Simulation summary

Si(100)–NbNi₃ interface by r2SCAN -> interface energy 0.00 J/m^2
Sr₂LaBiO₆ (space group R-3) by HISS -> minimum optical phonon frequency ω_min at the Γ point (imaginary modes negative) 99.08 cm⁻¹
mercurous molybdate (space group P2₁/c) by r2SCAN+rVV10 -> depth of the monolayer conduction band minimum below the vacuum level 4.17 eV, out-of-plane distance between a layer's outermost nuclei 2.95 angstrom, stacking period per layer in the parent crystal 3.34 angstrom, shortest distance between atoms in adjacent layers 2.62 angstrom
CeCo₄B₄ (space group P4₂/nmc) by r2SCAN -> absolute value of eQV_zz/h at the boron nucleus 0.448 MHz, highest pure quadrupole resonance frequency of boron 0.229 MHz
Ca3BCNCl2 (space group Pnma) by r2SCAN -> energy above hull (E_hull) 0.0 meV per atom, cohesion energy 5.03 eV atom⁻¹, density 2.54 g/cm^3; vs lab value: density 2.53 g/cm³ (orthorhombic, X-ray density)
Au₂SbS₂ (space group C2/m) by HSE06 + SOC -> intrinsic thermopower at 600 K -690 uV/K, intrinsic thermopower at 900 K -502 uV/K
CaV₀.₇₅Al₁.₂₅O₄ (space group Pnma), random alloy by r2SCAN+U -> mean first-shell distance R for V–O pairs 2.03 angstrom, mean first-shell distance R for Al–O pairs 1.95 angstrom
HfC on ZnO(000-1) by r2SCAN -> interface energy -3.29 J/m^2